Simulation summary

At the DFT (r2SCAN) level, Cr2Fe3Ge2 (space group R3m) (remark: the magnetic order is undecided) shows a total magnetic moment per formula unit of 7.88 μB.

According to DFT (r2SCAN), rhombohedral Fe2BiRuO6 (space group R3) (remark: another spin order may be lower) has a total spin moment per formula unit of 1.0 μB.

According to DFT (r2SCAN), tetragonal Ni3Pt4Ir (space group I4/mmm) has a net moment of 3.77 μB/formula unit.

At the r2SCAN+rVV10 level, tetragonal Mo3Sb5Te2 (space group I4/mmm) shows a magnetic moment per formula unit of 0.00 μB.